Computed values

formula  symmetry  method  remark  result
monoclinic Ba2ZnSbP  P2_1/m, No. 11  HSE06 + spin-orbit coupling  -  undoped electrical conductivity over relaxation time at 600 K 0.0011 ×10¹⁸ per Ω m s; undoped electrical conductivity over relaxation time at 900 K 0.039 ×10¹⁸ per Ω m s
monoclinic lithium monoarsenide  P2_1/c, No. 14  r²SCAN + spin-orbit coupling  The undoped crystal's own electrons and holes change the coefficient by 10 μV/K or more up to 10¹⁹ per cm³ at 900 K, and the second set's often at heavier doping and lower temperature too. Those values hang on the gap, and on giving electrons and holes the same relaxation time. r2SCAN usually makes a gap too narrow. HSE06 gives these bands a gap of 0.98 eV  undoped electrical conductivity over relaxation time along the best-conducting direction at 600 K 0.010 ×10¹⁸ per Ω m s; undoped electrical conductivity over relaxation time along the best-conducting direction at 900 K 0.18 ×10¹⁸ per Ω m s; intrinsic conductivity per relaxation time σ/τ at 600 K along the second most conductive axis 0.0090 ×10¹⁸ per Ω m s; intrinsic conductivity per relaxation time σ/τ at 900 K along the second most conductive axis 0.16 ×10¹⁸ per Ω m s; intrinsic conductivity per relaxation time σ/τ at 600 K along the least conductive axis 0.0035 ×10¹⁸ per Ω m s; intrinsic conductivity per relaxation time σ/τ at 900 K along the least conductive axis 0.071 ×10¹⁸ per Ω m s
tetragonal LaZnSbO  P4/nmm, No. 129  HSE06 + spin-orbit coupling  -  undoped electrical conductivity over relaxation time at 300 K 0.0011 ×10¹⁸ per Ω m s; undoped electrical conductivity over relaxation time at 600 K 0.11 ×10¹⁸ per Ω m s; undoped electrical conductivity over relaxation time at 900 K 0.68 ×10¹⁸ per Ω m s
Ba3SrGe2  Ibam  r²SCAN + spin-orbit coupling  The undoped crystal's own electrons and holes change the coefficient by 10 μV/K or more up to 10¹⁹ per cm³ at 300 K, up to 10¹⁹ at 600 K and up to 10²⁰ at 900 K, and the second set's often at heavier doping and lower temperature too. Those values, of which some even have their sign reversed, hang on the gap, and on giving electrons and holes the same relaxation time. r2SCAN usually makes a gap too narrow. HSE06 gives these bands a gap of 0.24 eV  intrinsic c-axis conductivity per unit relaxation time (σc/τ) at T = 300 K 0.24 ×10¹⁸ per Ω m s; intrinsic c-axis conductivity per unit relaxation time (σc/τ) at T = 600 K 1.4 ×10¹⁸ per Ω m s; intrinsic c-axis conductivity per unit relaxation time (σc/τ) at T = 900 K 3.3 ×10¹⁸ per Ω m s
tetragonal SrAg2O4  I4_1/a, No. 88  r²SCAN + spin-orbit coupling  The undoped crystal's own electrons and holes change the coefficient by 10 μV/K or more up to 10¹⁹ per cm³ at 900 K, and the second set's often at heavier doping and lower temperature too. Those values hang on the gap, and on giving electrons and holes the same relaxation time. r2SCAN usually makes a gap too narrow. HSE06 gives these bands a gap of 2.47 eV; The holes are so heavy that they may hop rather than move in bands, which the calculation assumes  intrinsic a-axis conductivity per unit relaxation time (σa/τ) at T = 900 K 0.0055 ×10¹⁸ per Ω m s; intrinsic c-axis conductivity per unit relaxation time (σc/τ) at T = 900 K 0.0043 ×10¹⁸ per Ω m s
monoclinic Ca2Ni3O8  C2/m, No. 12  r²SCAN+U + spin-orbit coupling  The undoped crystal's own electrons and holes change the coefficient by 10 μV/K or more up to 10¹⁹ per cm³ at 900 K, and the second set's often at heavier doping and lower temperature too. Those values hang on the gap, and on giving electrons and holes the same relaxation time. HSE06 gives these bands a gap of 2.47 eV  undoped electrical conductivity over relaxation time at 600 K 0.00027 ×10¹⁸ per Ω m s; undoped electrical conductivity over relaxation time at 900 K 0.016 ×10¹⁸ per Ω m s
KC6O3NH2Cl2  P-1  r²SCAN + spin-orbit coupling  -  undoped electrical conductivity over relaxation time at 900 K 0.00081 ×10¹⁸ per Ω m s
tetragonal ErBi2O4Cl  P4/mmm, No. 123  r²SCAN + spin-orbit coupling  -  undoped electrical conductivity over relaxation time at 900 K 0.00015 ×10¹⁸ per Ω m s